VIr2TeSe5 in Cm / SevenNet-0 (machine-learned potential) / cell volume V (Z = 2): 374.5 Å³
silicon carbide in P6_3/mmc / PET-OMAD-S (machine-learned potential) / unit cell volume: 33.37 Å³ / number of atoms in the cell: 4
NbCoNiPt in Pmmm / r2SCAN / cell volume (4 atoms): 53.16 Å³
ZrTa2Tc2Os in Cmmm / r2SCAN / conventional cell volume (12 atoms): 197.4 Å³
ZrGa7 in Fm-3m / HSEsol / cell volume V: 551.7 Å³ / number of atoms in the cell: 32 / volume per atom: 17.24 Å³
Li2HgSe in Fm-3m / r2SCAN / volume of the unit cell (16 atoms): 307.8 Å³
ordered Zn0.5Hg0.5S in P3m1 / r2SCAN / volume of the unit cell (8 atoms): 181.1 Å³
ZrNi2P2 in I4/mmm / PBE / unit cell volume: 131.7 Å³ / number of atoms in the cell: 10
NiAuCu2 in R3m / PBEsol / unit cell volume (hexagonal axes): 153.7 Å³ / number of formula units Z: 3
GeScInSe4 in I-4m2 / revPBE / volume of the conventional unit cell: 366.3 Å³ / number of atoms in the cell: 14 / volume per atom: 26.16 Å³
tetragonal zircon BVO in I4_1/amd / r2SCAN+U / volume of the unit cell (Z = 4): 343.7 Å³
Tm3B5O12 in Pmna / r2SCAN / conventional cell volume (80 atoms): 723.2 Å³
Cr3AsN in I4/mcm / r2SCAN / volume of the unit cell (20 atoms): 238.0 Å³
Pt2Co3In3 in P-62m / PET-OMat-S (machine-learned potential) / cell volume: 136.3 Å³ / number of formula units Z: 1
cubic SRO in Pm-3m / LDA (remark: not the ground state; doubtful) / unit cell volume: 58.35 Å³ / number of formula units Z: 1
rhombohedral LN in R3c / SevenNet-0 (machine-learned potential) / unit cell volume (hexagonal axes, 30 atoms): 334.1 Å³